| Compound | Symmetry | Theory | Result |
|---|---|---|---|
| orthorhombic Ba3 La1 Se4 | Cmmm | r2SCAN+rVV10 | E_above_hull 32 meV/atom; cohesion energy 5.05 eV/atom; density of states at the Fermi level 0.28 per eV per atom; γ_bare 5.28 mJ/(mol K²); volumetric mass density 5.37 g/cm³ |
| orthorhombic Ga5 La1 Pt3 | Pnma | DFT-r2SCAN | E_above_hull 0.0 meV/atom; cohesion energy 4.79 eV/atom; density of states at the Fermi level 0.34 per eV per atom; γ_bare 7.20 mJ/(mol K²); volumetric mass density 11.13 g/cm³; formation energy per atom including spin-orbit coupling -0.864 eV/atom |
| orthorhombic Ag1 Al2 Ga1 Sr1 | Imm2 | DFT-r2SCAN | E_above_hull 34 meV/atom; cohesion energy 3.28 eV/atom; density of states at the Fermi level 0.34 per eV per atom; γ_bare 4.00 mJ/(mol K²); volumetric mass density 4.92 g/cm³ |
| Nb2Ni2Pd | P4/mbm | DFT-r2SCAN | E_above_hull 67 meV/atom; cohesion energy 5.48 eV/atom; density of states at the Fermi level 0.97 per eV per atom; γ_bare 11.40 mJ/(mol K²); volumetric mass density 9.44 g/cm³ |
| CaLaSe2 | P4/mmm | r2SCAN+rVV10 | E_above_hull 49 meV/atom; cohesion energy 5.22 eV/atom; density of states at the Fermi level 0.34 per eV per atom; γ_bare 3.24 mJ/(mol K²); volumetric mass density 5.16 g/cm³ |
| triclinic Cl6 Cr1 Cu2 | P-1 | r2SCAN+U+rVV10 | E_above_hull 23 meV/atom; density of states at the Fermi level 0.55 per eV per atom; γ_bare 11.70 mJ/(mol K²); volumetric mass density 3.52 g/cm³ |
| hexagonal Pd3 Pt1 | P-6m2 | DFT-r2SCAN | E_above_hull 24 meV/atom; cohesion energy 4.50 eV/atom; density of states at the Fermi level 1.39 per eV per atom; γ_bare 13.08 mJ/(mol K²); volumetric mass density 14.17 g/cm³; formation energy per atom including spin-orbit coupling -0.005 eV/atom |
| monoclinic Cu1 I6 Mn1 Rb2 | Cm | r2SCAN+U+rVV10 | E_above_hull 58 meV/atom; density of states at the Fermi level 0.10 per eV per atom; γ_bare 2.2 mJ/(mol K²); volumetric mass density 4.62 g/cm³; formation energy per atom including spin-orbit coupling -0.932 eV/atom |
| Sc3Ru2Ag | P4/mmm | DFT-r2SCAN | E_above_hull 0.0 meV/atom; cohesion energy 5.15 eV/atom; density of states at the Fermi level 0.46 per eV per atom; γ_bare 6.60 mJ/(mol K²); volumetric mass density 7.04 g/cm³ |
| tetragonal Hf1 Ru3 Zr2 | P4/mmm | DFT-r2SCAN | E_above_hull 1 meV/atom; cohesion energy 6.87 eV/atom; density of states at the Fermi level 0.22 per eV per atom; γ_bare 3.18 mJ/(mol K²); volumetric mass density 10.71 g/cm³; formation energy per atom including spin-orbit coupling -0.769 eV/atom |
| orthorhombic Al8 Ca3 Zn3 | Immm | DFT-r2SCAN | E_above_hull 86 meV/atom; cohesion energy 3.05 eV/atom; density of states at the Fermi level 0.33 per eV per atom; γ_bare 10.9 mJ/(mol K²); volumetric mass density 3.23 g/cm³ |
| tetragonal Ga2 Ir1 Ru1 | P4/mmm | DFT-r2SCAN | E_above_hull 17 meV/atom; cohesion energy 5.22 eV/atom; density of states at the Fermi level 0.26 per eV per atom; γ_bare 2.44 mJ/(mol K²); volumetric mass density 13.21 g/cm³; formation energy per atom including spin-orbit coupling -0.428 eV/atom |
| tetragonal Pt2 Zn1 Zr2 | P4/mbm | DFT-r2SCAN | E_above_hull 110 meV/atom; cohesion energy 5.76 eV/atom; density of states at the Fermi level 0.60 per eV per atom; γ_bare 7.05 mJ/(mol K²); volumetric mass density 11.34 g/cm³; formation energy per atom including spin-orbit coupling -0.912 eV/atom |
| monoclinic Au4 Ba3 Pt2 | C2/m | DFT-r2SCAN | E_above_hull 54 meV/atom; cohesion energy 4.24 eV/atom; density of states at the Fermi level 0.32 per eV per atom; γ_bare 6.66 mJ/(mol K²); volumetric mass density 10.66 g/cm³; formation energy per atom including spin-orbit coupling -0.750 eV/atom |
| monoclinic Ge1 La6 P2 Te3 | C2/m | r2SCAN+rVV10 | E_above_hull 2 meV/atom; cohesion energy 5.45 eV/atom; density of states at the Fermi level 0.40 per eV per atom; γ_bare 11.2 mJ/(mol K²); volumetric mass density 6.00 g/cm³; formation energy per atom including spin-orbit coupling -1.776 eV/atom |
| orthorhombic Pd1 Rb2 S4 V1 | Fddd | r2SCAN+rVV10 | E_above_hull 69 meV/atom; cohesion energy 4.02 eV/atom; density of states at the Fermi level 0.40 per eV per atom; γ_bare 7.60 mJ/(mol K²); volumetric mass density 3.62 g/cm³ |
| tetragonal Al3 Cu1 La1 | I-4m2 | DFT-r2SCAN | E_above_hull 83 meV/atom; cohesion energy 4.15 eV/atom; density of states at the Fermi level 0.29 per eV per atom; γ_bare 3.40 mJ/(mol K²); volumetric mass density 4.72 g/cm³ |
| tetragonal Al4 Co5 W1 | P4/mmm | DFT-r2SCAN | E_above_hull 29 meV/atom; cohesion energy 5.00 eV/atom; density of states at the Fermi level 0.24 per eV per atom; γ_bare 5.8 mJ/(mol K²); volumetric mass density 8.26 g/cm³; formation energy per atom including spin-orbit coupling -0.398 eV/atom |
| tetragonal La4 Mg1 | I4/m | DFT-r2SCAN | E_above_hull 38 meV/atom; cohesion energy 3.51 eV/atom; density of states at the Fermi level 1.23 per eV per atom; γ_bare 14.45 mJ/(mol K²); volumetric mass density 5.64 g/cm³ |
| monoclinic Ba1 Ca2 Zn2 | P21/m | DFT-r2SCAN | E_above_hull 75 meV/atom; cohesion energy 1.96 eV/atom; density of states at the Fermi level 0.86 per eV per atom; γ_bare 10.10 mJ/(mol K²); volumetric mass density 3.44 g/cm³ |
| rhombohedral Hf1 Ru4 Sc3 | R-3m | DFT-r2SCAN | E_above_hull 0.0 meV/atom; cohesion energy 6.12 eV/atom; density of states at the Fermi level 0.62 per eV per atom; γ_bare 11.76 mJ/(mol K²); volumetric mass density 9.09 g/cm³; formation energy per atom including spin-orbit coupling -0.666 eV/atom |
| hexagonal As1 Rh6 Sn3 Sr1 | P-6m2 | DFT-r2SCAN | E_above_hull 0.0 meV/atom; cohesion energy 4.85 eV/atom; density of states at the Fermi level 0.40 per eV per atom; γ_bare 10.4 mJ/(mol K²); volumetric mass density 9.67 g/cm³; formation energy per atom including spin-orbit coupling -0.565 eV/atom |
| SrTcPH | P4/nmm | DFT-r2SCAN | E_above_hull 0.0 meV/atom; cohesion energy 4.25 eV/atom; density of states at the Fermi level 0.42 per eV per atom; γ_bare 3.92 mJ/(mol K²); volumetric mass density 5.20 g/cm³ |
| monoclinic Mg6 Zn5 | C2/m | DFT-r2SCAN | E_above_hull 65 meV/atom; cohesion energy 1.65 eV/atom; density of states at the Fermi level 0.31 per eV per atom; γ_bare 7.9 mJ/(mol K²); volumetric mass density 3.86 g/cm³ |
| tetragonal C1 Fe1 Y2 Zn1 | P4/mmm | DFT-r2SCAN | E_above_hull 0.0 meV/atom; cohesion energy 4.75 eV/atom; density of states at the Fermi level 0.58 per eV per atom; γ_bare 6.85 mJ/(mol K²); volumetric mass density 5.62 g/cm³ |
| tetragonal Ag1 Al2 Sc1 | P4/mmm | DFT-r2SCAN | E_above_hull 57 meV/atom; cohesion energy 3.87 eV/atom; density of states at the Fermi level 0.42 per eV per atom; γ_bare 3.92 mJ/(mol K²); volumetric mass density 4.87 g/cm³ |
| Mg3Pt2Sn | Pmc21 | DFT-r2SCAN | E_above_hull 78 meV/atom; cohesion energy 3.95 eV/atom; density of states at the Fermi level 0.36 per eV per atom; γ_bare 5.16 mJ/(mol K²); volumetric mass density 8.75 g/cm³; formation energy per atom including spin-orbit coupling -0.630 eV/atom |
| monoclinic O6 Os1 Rh1 Yb2 | C2/m | DFT-r2SCAN | E_above_hull 146 meV/atom; cohesion energy 5.56 eV/atom; density of states at the Fermi level 0.90 per eV per atom; γ_bare 21.1 mJ/(mol K²); volumetric mass density 10.44 g/cm³; formation energy per atom including spin-orbit coupling -2.114 eV/atom |
| orthorhombic La1 S3 Zr1 | Pnma | DFT-r2SCAN | E_above_hull 53 meV/atom; cohesion energy 5.85 eV/atom; density of states at the Fermi level 0.30 per eV per atom; γ_bare 3.50 mJ/(mol K²); volumetric mass density 4.98 g/cm³ |
| rhombohedral Al1 Au4 Cu2 Y1 | R-3m | DFT-r2SCAN | E_above_hull 104 meV/atom; cohesion energy 4.05 eV/atom; density of states at the Fermi level 0.36 per eV per atom; γ_bare 6.88 mJ/(mol K²); volumetric mass density 12.29 g/cm³; formation energy per atom including spin-orbit coupling -0.418 eV/atom |
| CoRhPt | I4mm | DFT-r2SCAN | E_above_hull 21 meV/atom; cohesion energy 5.35 eV/atom; density of states at the Fermi level 0.64 per eV per atom; γ_bare 4.50 mJ/(mol K²); volumetric mass density 14.56 g/cm³; formation energy per atom including spin-orbit coupling -0.065 eV/atom |
| rhombohedral Ni1 Sc2 Zn3 | R-3m | DFT-r2SCAN | E_above_hull 37 meV/atom; cohesion energy 3.26 eV/atom; density of states at the Fermi level 0.62 per eV per atom; γ_bare 8.70 mJ/(mol K²); volumetric mass density 6.09 g/cm³ |